First-principles data

1. ordered Sn0.5Ge0.25Si0.25 (R3m, no. 160): GFN1-xTB (tight binding) Hill shear modulus 20.51 GPa, Hill Young's modulus EH 55.71 GPa, c11 96.32 GPa, c12 51.98 GPa, c13 48.59 GPa, c33 98.31 GPa
2. Mg2Hg2SeS3 (Pm, no. 6): PET-OMAD-S (machine-learned potential) Hill shear modulus 14.84 GPa, Hill Young's modulus EH 40.76 GPa, highest phonon frequency at q = 0 for the cell used in the calculation 343.1 cm⁻¹, enthalpy of mixing ΔH_mix from the Pmn21 end members MgHgSe2 and MgHgS2 15.22 meV atom⁻¹, Poisson's ratio (Voigt–Reuss–Hill average) 0.373, polycrystalline longitudinal sound velocity 3.739 km/s
3. Mg2CuGaS4 (I-42m): r2SCAN Hill shear modulus 26.71 GPa, Hill Young's modulus EH 71.17 GPa, c11 89.85 GPa, c12 60.33 GPa, c13 59.91 GPa
4. ordered PbS0.25Se0.75 (Cmmm, no. 65): PBEsol Hill shear modulus 30.90 GPa, Hill Young's modulus EH 78.23 GPa, Poisson's ratio (Voigt–Reuss–Hill average) 0.266, polycrystalline longitudinal sound velocity 3.431 km/s, isotropic aggregate VS 1.938 km/s, θD from elastic constants 212.1 K
5. MgTe2O5 (C2/c): SevenNet-l3i5+D3(BJ) (machine-learned potential) Hill shear modulus 34.88 GPa, Hill Young's modulus EH 87.80 GPa, Poisson's ratio (Voigt–Reuss–Hill average) 0.259, polycrystalline longitudinal sound velocity 4.494 km/s, isotropic aggregate VS 2.565 km/s, θD from elastic constants 351.5 K
6. TaNbCr2B4 (Cm, no. 8): MACE-MPA-0 (machine-learned potential) Hill shear modulus 172.1 GPa, Hill Young's modulus EH 430.0 GPa, highest phonon frequency at q = 0 for the cell used in the calculation 736.1 cm⁻¹, enthalpy of mixing ΔH_mix from the Amm2 end members NbCrB2 and TaCrB2 -0.911 meV atom⁻¹, Poisson's ratio (Voigt–Reuss–Hill average) 0.249, polycrystalline longitudinal sound velocity 7.679 km/s
7. Y3Si2 (P4/mbm, no. 127): PET-OMat-S (machine-learned potential) Hill shear modulus 41.08 GPa, Hill Young's modulus EH 103.7 GPa, c11 133.2 GPa, c12 40.19 GPa, c13 53.72 GPa, c33 96.56 GPa
8. Ba2FeF6 (I4/mmm, no. 139): MACE-MPA-0 (machine-learned potential) (remark: doubtful: it relaxed to a cell whose proportions differ from the given one's by over 8%) Hill shear modulus 16.77 GPa, Hill Young's modulus EH 45.66 GPa, c11 109.9 GPa, c12 28.18 GPa, c13 47.05 GPa, c33 53.66 GPa
9. gamma-CuI (F-43m), at 0.5 GPa: LDA Hill shear modulus 18.24 GPa, Hill Young's modulus EH 49.62 GPa, c11 72.92 GPa, c12 52.00 GPa, c44 26.47 GPa [experimental value: CuI (sphalerite, F-43m) at ambient pressure: C11 45.1 GPa, C12 30.7 GPa, C44 18.2 GPa]
10. In4BSb2As3 (R3m, no. 160): PET-OMAD-S (machine-learned potential) Hill shear modulus 16.68 GPa, Hill Young's modulus EH 45.17 GPa, c11 65.47 GPa, c12 43.43 GPa, c13 36.60 GPa, c33 108.6 GPa
11. BaY2Se3 (P-3m1, no. 164): MACE-MPA-0 (machine-learned potential) Hill shear modulus 31.83 GPa, Hill Young's modulus EH 81.10 GPa, c11 99.30 GPa, c12 32.95 GPa, c13 46.75 GPa, c33 86.63 GPa
12. Na2ZnPbSeS3 (Cm, no. 8): PBEsol Hill shear modulus 6.86 GPa, Hill Young's modulus EH 19.24 GPa, Poisson's ratio (Voigt–Reuss–Hill average) 0.402, polycrystalline longitudinal sound velocity 3.273 km/s, isotropic aggregate VS 1.323 km/s
13. Zr2Bi (I4/mmm, no. 139): PET-MAD-S 1.6 (machine-learned potential) Hill shear modulus 27.91 GPa, Hill Young's modulus EH 75.77 GPa, c11 104.5 GPa, c12 78.98 GPa, c13 68.84 GPa, c33 165.5 GPa
14. AgAsF4 (P4/mmm, no. 123): PBEsol Hill shear modulus 25.12 GPa, Hill Young's modulus EH 69.43 GPa, c11 148.1 GPa, c12 93.86 GPa, c13 62.60 GPa
15. GeSe2 (P41212, no. 92): r²SCAN+rVV10 Hill shear modulus 15.53 GPa, Hill Young's modulus EH 38.63 GPa, c11 60.93 GPa, c12 2.24 GPa, c13 19.39 GPa [experimental value: GeSe2 (amorphous): shear modulus 11 GPa, Young's modulus 27.5 GPa]
16. Re2S2TeSe (Imm2, no. 44), 1 + 1 superlattice: PET-MAD-S 1.6 (machine-learned potential) Hill shear modulus 47.71 GPa, Hill Young's modulus EH 120.4 GPa, highest phonon frequency at q = 0 for the cell used in the calculation 409.4 cm⁻¹, Poisson's ratio (Voigt–Reuss–Hill average) 0.261, polycrystalline longitudinal sound velocity 4.080 km/s, isotropic aggregate VS 2.319 km/s